Calculated properties

| Compound | Symmetry | Theory | Remark | Result |
|---|---|---|---|---|
| Na2Pt2B | P4/mbm | r²SCAN | - | net magnetic moment 0.00 μB/formula unit |
| BiInTeSe₂ | No. 186 | HSE06+D3 | - | net moment 0.00 μB/formula unit |
| LiMn10As4Te4 | P-42m | r²SCAN | the magnetic order is undecided | net magnetic moment 1.00 μB per formula unit |
| RbB₄CN₃ | No. 189 | r²SCAN | - | net magnetisation per formula unit 0.00 μB |
| NbMnGaC | P-6m2 | r²SCAN | another spin order may be lower | net magnetic moment 2.99 μB/formula unit |
| Pt₄Sn₃Bi₂ | No. 194 | r²SCAN | - | total magnetic moment 0.00 μB per formula unit |
| LiRh₂Sb | No. 225 | r²SCAN | - | net magnetisation per formula unit 0.00 μB |
| Li₂AuCl₃ | No. 166 | r²SCAN+rVV10 | - | total spin moment 0.00 μB/formula unit |
| BaSr(O2)3 | Pm-3 | GGA-PBE | - | magnetic moment 2.0 μB per formula unit |
| KTmO₂ | No. 166 | HSE | other calculations of this phase find no net moment | total spin moment per formula unit 2.0 μB |
| Mg₂ZnO₃ | No. 139 | r²SCAN | - | magnetic moment 0.00 μB per formula unit |
| EuTe₂ | No. 129 | r²SCAN+rVV10 | the magnetic order is undecided | net magnetic moment 6.4 μB per formula unit |
| NbV2Al2 | C2/m | r²SCAN | - | total magnetic moment 0.00 μB per formula unit |
| Ba₄Pu₂HfO₁₀ | No. 14 | r²SCAN+rVV10 | the magnetic order is undecided | total magnetic moment 0.00 μB per formula unit |
| Cu₂RuBr₆ | No. 148 | HSE | another spin order may be lower | total magnetic moment 2.00 μB/formula unit |
| Mg₁₆Sb₈N₂₃Cl | No. 1 | r²SCANh | - | total magnetic moment 0.00 μB per formula unit |
| CuGa₂O₄ | No. 141 | r²SCAN+rVV10 | - | total spin moment 0.00 μB per formula unit |
| 2H-MoTe₂ | - | r²SCANh | - | total magnetic moment 0.00 μB per formula unit |
| Li₄Ni₃Sn₃Nb₂O₁₆ | No. 8 | r²SCAN+U | - | total spin moment 0.00 μB/formula unit |
| LiNb3O8 | P21/c | r²SCAN | - | net magnetisation per formula unit 0.00 μB |
| CdCo₇O₈ | No. 8 | r²SCAN | another spin order may be lower | net magnetic moment 3.02 μB/formula unit |
| K₂LiAlP₂ | No. 72 | HSE | - | net moment per formula unit 0.00 μB |
| ThIrP | No. 156 | GGA-PBEsol | - | total spin moment 0.00 μB per formula unit |
| Sr₂CoN₂ | No. 139 | r²SCAN | - | total magnetic moment 0.00 μB per formula unit |
| Au₃HfTe₄ | No. 12 | r²SCAN | - | magnetic moment per formula unit 0.00 μB |
| infinite-layer LaNiO₂ | - | HSEsol | in its own antiferromagnetic order | total spin moment 0.00 μB per formula unit |
| CuCoRhF₆ | No. 149 | HSE | another spin order may be lower | total magnetic moment 3.00 μB per formula unit |
| Pt₄Mn₃Fe | No. 139 | GGA-PBEsol | not the ground state | magnetic moment 15.12 μB per formula unit |
| FeMn₂Pd₂Ni₃ | No. 10 | AM05 | not the ground state | magnetic moment 12.99 μB/formula unit |
| NbMo | Pm-3m | r²SCAN | - | total spin moment 0.00 μB per formula unit |
| UZr₂F₁₂ | No. 12 | r²SCAN+U | - | magnetic moment 0.00 μB/formula unit |
| Zr3Ti2CSb3 | P63/mcm | r²SCAN | - | magnetic moment per formula unit 0.00 μB |